With PBEsol, we obtain for cerium vanadate (CeVO4) (I41/amd) an E_f of -3.0 eV atom⁻¹.

With r²SCAN + SOC, we obtain for MnSr2AsO6 (I4/m) a manganese orbital moment m_orb for S ∥ c of -0.026 μB.

Calculations on LiScBa2O4 (P4/mmm) with LDA yield a static dielectric constant κ of 24.

Calculations on Sc5SbSe5 (C2/m) with r²SCAN yield a stiffness coefficient c11 of 130 GPa, a stiffness coefficient c12 of 24.8 GPa, a stiffness coefficient c13 of 40.3 GPa, a stiffness coefficient c22 of 171 GPa, a stiffness coefficient c23 of 25.7 GPa and a stiffness coefficient c33 of 140 GPa.

Calculations on LaAcCuS4 (P21/m) with r²SCAN yield a reflectance (λ = 450 nm) of 23 %, a reflectance (λ = 550 nm) of 22 %, a reflectance (λ = 633 nm) of 20 % and a reflectance (λ = 650 nm) of 21 %.

Calculations on K2GeSe3 (P-1) with HSE06 yield a calculated Eg^dir of 2.77 eV.

Calculations on AlGaN2 (P3m1) (1 + 1 superlattice) with LDA yield a conduction-band effective mass of 0.25 m_e.

Calculations on SnZrGe2O7 (C2) with r²SCAN yield a refractive index n for polarisation along θ = 5° from z, φ = 180° from x of 2.001, an index of refraction for b-polarized light of 2.044 and a refractive index n for polarisation along θ = 85° from z, φ = 0° from x of 2.107.

Calculations on Sr2TeSe (P4/mmm) with r²SCAN+rVV10 yield a ΔE_hull of 43 meV/atom, a crystal binding energy relative to isolated atoms of 4.44 eV atom⁻¹, a theoretical density of 4.68 g/cm³ and a DFT+SOC formation energy of -2.166 eV atom⁻¹.

With r²SCAN, we obtain for PtBa2Ge3 (Fmmm) a wavelength of the reflectance dip of 570 nm and a reflectance at the dip minimum of 35 %.

Calculations on GaMgAg2Te4 (I-4) with r²SCAN+rVV10 yield an average partial charge on silver by Bader partitioning of 0.14 e, an average partial charge on magnesium by Bader partitioning of 1.58 e, an average partial charge on gallium by Bader partitioning of 0.71 e and an average partial charge on tellurium by Bader partitioning of -0.64 e.

With WC, we obtain for PbAuZr (P-6m2) (with the lattice vectors of ZrAuGa) a N(E) within ~0.4 eV of EF of 0.572 states/eV per atom.

With r²SCAN, we obtain for Ti3Mn3S8 (R-3m) a manganese 3d occupation number per atom of 5.3, a normalized first moment of the occupied Mn 3d projected density of states about EF of -3.32 eV, a titanium 3d occupation number per atom of 2.6, a normalized first moment of the occupied Ti 3d projected density of states about EF of -3.16 eV, a sulfur 3p occupation number per atom of 4.9 and a normalized first moment of the occupied S 3p projected density of states about EF of -3.89 eV.

Calculations on Sc6Ge2AsS3 (C2/m) with r²SCAN yield a stiffness coefficient c46 of -10.1 GPa.

Calculations on ZnHf2 (I4/mmm) with r²SCAN yield an atomic volume of 20 Å^3/atom.

With PBEsol, we obtain for MgBaPH (P4/nmm) a compression modulus of 42 GPa.

Calculations on Li2CoMnP2O8 (P21/m) with r²SCAN+U yield a ΔE_hull of 2 meV/atom and a theoretical density of 3.61 g/cm³.

Calculations on V vacancy in Ag2VO2(AsO4) (P-1) (in the growth that favours it most) with r²SCAN with HSE06 band edges yield an E_f(q = -5, EF = E_VBM) of 14.00 eV.

With r²SCAN + SOC, we obtain for holes in C10H26IKN2O6 (P-1) (remark: The holes are so heavy that they may hop rather than move in bands, which the calculation assumes) a 600 K Seebeck coefficient when doped to 1e+18 carriers per cubic centimeter of 772 uV/K, a 600 K Seebeck coefficient when doped to 1e+19 carriers per cubic centimeter of 573 uV/K, a 600 K Seebeck coefficient when doped to 1e+20 carriers per cubic centimeter of 374 uV/K and a 600 K Seebeck coefficient when doped to 1e+21 carriers per cubic centimeter of 171 uV/K.

Calculations on InCd2AgS4 (I-42m) (with the lattice vectors of AgZn2InS4) with r²SCAN yield a calculated bandgap of 1.4 eV.

With r²SCAN with HSE06 band edges, we obtain for a Ba monovacancy (VBa) in norsethite barium magnesium carbonate (R-3c) (remark: further charges may be stable) a number of unpaired electrons in the -1 charge state of 1 and a number of unpaired electrons in the -2 charge state of 0.00.

Calculations on NiMg6CaO8 (P4/mmm) with HSE06 yield a magnitude of the largest Ni magnetic moment within atomic spheres of 1.69 μB.

With r²SCAN, we obtain for TiNiGe (Pnma) (+2% uniaxial strain along [010]) a lowest zone-center optical phonon frequency (negative if imaginary) of 104.8 1/cm.

Calculations on Ru2MgO8 (P1) with r²SCAN+rVV10 shifted to the HSE06 gap yield a refractive index (589 nm, 37° from c) of 1.92, a refractive index (589 nm, 57° from c) of 2.21 and a refractive index at 589 nm in a direction 30° from the b axis of 2.37.

Calculations on RhNbS4 (Pmn21) with r²SCAN+rVV10 yield a ΔE_hull of 0.0 meV/atom, a crystal binding energy relative to isolated atoms of 5.07 eV atom⁻¹ and a theoretical density of 4.67 g/cm³.

Calculations on SnHg2SiP4 (I-4) with HSE06 yield a calculated Eg^dir of 1.17 eV, a calculated Eg (with SOC) of 1.16 eV and a calculated Eg^dir (with SOC) of 1.16 eV.

With r²SCAN, we obtain for NaBa3Os2O9 (P63/mmc) a Ba 5d PDOS at EF (states/eV/Ba atom) of 0.059, an Os 5d PDOS at EF (states/eV/Os atom) of 1.05 and an O 2p PDOS at EF (states/eV/O atom) of 0.26.

With r²SCAN, we obtain for SnMg4Si (R-3m) (T = 300 K) a frequency at 50% cumulative lattice thermal conductivity of 62 1/cm and a frequency at 90% cumulative lattice thermal conductivity of 200 1/cm.

Calculations on amorphous Hf–Y–Si–O–N (18.6 at.% Hf, 14.5 at.% Y, 4.1 at.% Si, 54.7 at.% O and 8.2 at.% N) with r²SCAN+rVV10 (remark: a learned potential made the glass) yield a harmonic specific heat at 500 K of 0.389 J/(g K) and a harmonic specific heat at 600 K of 0.402 J/(g K).

With r²SCAN, we obtain for Ga2Ru2LaC (P4/mmm) a La 5d PDOS at EF (states/eV/La atom) of 1.16, a La 4f PDOS at EF (states/eV/La atom) of 0.10, a Ru 4d PDOS at EF (states/eV/Ru atom) of 0.66, a Ga 4s PDOS at EF (states/eV/Ga atom) of 0.044, a Ga 4p PDOS at EF (states/eV/Ga atom) of 0.34 and a C 2p PDOS at EF (states/eV/C atom) of 0.26.

With HSE06 + SOC, we obtain for holes in Mg3CaO4 (Pmmm) a 300 K Seebeck coefficient when doped to 1e+18 carriers per cubic centimeter of 625 uV/K, a 300 K Seebeck coefficient when doped to 1e+19 carriers per cubic centimeter of 428 uV/K, a 300 K Seebeck coefficient when doped to 1e+20 carriers per cubic centimeter of 239 uV/K and a 300 K Seebeck coefficient when doped to 1e+21 carriers per cubic centimeter of 92 uV/K.

Calculations on TlCuTeSe3 (Cmcm) with HSE06 yield a calculated bandgap of 0.0 eV.